Computed values

r2SCAN predicts that Tl₂CdF₈ (space group C2/m) has an electrons per atom (filled shells, F 2p) of 5.6 and a band centre from the valence band top (filled shells, F 2p) of -1.71 eV.
WC gives the (100) ordered Na₀.₈Li₀.₂I surface (space group Immm) (8.9 Å thick) (remark: doubtful: it includes the strain energy of another functional's geometry) a surface energy of 0.24 J/m².
r2SCAN gives Mg₃Pt₂Zn₄ (space group P3̄m1) a width of hyperbolic range of 0.00 eV and a mean interband ε2 from 800 to 2500 nm of 35.
r2SCAN gives LiSrGaN₂ (space group C2/m) a shear modulus of 64.6 GPa, a Young's modulus of 158 GPa, a Poisson ratio of 0.22, a density of 4.93 g/cm³, a hydrostatic bulk modulus of 94.2 GPa and a universal anisotropy index of 0.17. Experimentally, LiSrGaN2 (monoclinic) has a density of 4.914 g/cm³ (173 K, calculated from X-ray cell).
r2SCAN gives LiPd₂H₄ (space group Fd3̄m) a density of 5.71 g/cm³, an energy above competing phases of 64 meV/atom, a cohesive energy of 2.92 eV/atom and a states at Fermi level of 0.11 per eV per atom.
BLYP predicts that CsRbV₂N₄ (space group F4̄3m) (-3.6% (001) biaxial strain) has a volume of 18.2 Å³ per atom.
PBEsol predicts that TiSiAs (space group P4/nmm) has a net magnetic moment of 0.00 μB per atom.
r2SCAN gives thallous tetrafluoroborate (TlBF₄) (space group Pnma) a field gradient Vzz (Tl) of -2.51 ×10²¹ V/m², a field gradient's asymmetry (Tl) of 0.23, a field gradient Vzz (B) of -0.174 ×10²¹ V/m², a field gradient's asymmetry (B) of 0.61, a quadrupole coupling size (B) of 0.171 MHz and a highest NQR line (B) of 0.091 MHz.
r²SCAN with HSE06 band edges predicts that a H interstitial defect in La₃BO₃N₂ (space group Pnma) has a transition level above valence band (+1/-1) of 1.98 eV and a transition level below conduction band (+1/-1) of 0.17 eV.
r2SCAN gives Ti₃Mo₂Au (space group P4/mmm) a wavelength (dip in reflectance) of 410 nm and a reflectance (dip in reflectance) of 49 %.
r2SCAN gives the (0001) Mg₄PdAu₂ surface (space group R3̄m) (21.9 Å thick) a calculated band gap of 0.00 eV.
r²SCAN on a learned potential's paths gives Ba vacancy (V(Ba)) diffusion in cubic barium zirconium oxide (space group Pm3̄m) (ion charge: 2, path: the easiest) a migration barrier of 4.22 eV.
r2SCAN predicts that CuHfF2 (space group P1) has a density of 8.97 g/cm³, an energy above competing phases of 105 meV/atom, a cohesive energy of 5.51 eV/atom and a states at Fermi level of 0.18 per eV per atom.
r²SCAN+rVV10 gives C14H14N8NiO2 (space group P21/c) a hole mass within layers of 2.2 m_e, a hole density of states mass of 3.2 m_e, an effective density of valence states at 300 K of 1.5e+20 per cm³, a distance to the next valence band of its spin of 0.00 eV and a distance to the valence top of the other spin of 0.30 eV.
HSE06 gives CoMnO₂F₂ (space group Cmmm) (at the lattice parameters of CrMnO₂F₂) (remark: doubtful) a calculated band gap of 0.47 eV.
r2SCAN gives the (001) Sr₂RhO₃ surface (space group Immm) (terminated by O over Sr) a moment within spheres of topmost atoms (Rh) of 0.46 μB.